Computed values

formula	symmetry	functional	result
Ti3Fe5RuGe3	Imm2, #44	HSE06	unit-cell volume 288.8 Å³; number of atoms in the cell 24
Zr3Pb3C4Ge2	Pmm2, #25	PET-OMAD-S (machine-learned potential)	unit cell volume (12 atoms) 245.9 Å³; volume per atom 20.49 Å³
Ga2Al2PSbAs2	Fmm2	r2SCAN	cell volume V 755.5 Å³; number of formula units Z 4
Cu2ZrS3	P2_1/m, #11	r2SCAN+rVV10	unit cell volume 230.0 Å³; number of atoms in the cell 12; volume per atom 19.17 Å³
YCuAs2	P4/nmm, #129	PBEsol	unit cell volume (8 atoms) 145.0 Å³
LaY4Ag	P4/mmm	PBEsol	cell volume V (6 atoms) 174.2 Å³
Ba5Nb2O10	Cmc2_1, #36	r2SCANh	cell volume 1160 Å³; number of atoms in the cell 68
LaYO3	P3m1	MACE-MPA-0 (machine-learned potential)	volume of the unit cell (Z = 1) 76.42 Å³
C6H8N8O8	C2/m, #12	PET-OMAD-S+D3(BJ) (machine-learned potential)	cell volume V 564.8 Å³; number of atoms in the cell 60
NiC2N4H2	Pnnm	r2SCAN	conventional cell volume (18 atoms) 181.3 Å³
CsKTi2O12I2	C2, #5	PET-MAD-S 1.6+D3(BJ) (machine-learned potential)	cell volume V 591.5 Å³; number of formula units Z 2
LaScSe2	P4/mmm, #123	PBEsol	unit cell volume 96.54 Å³; number of formula units Z 1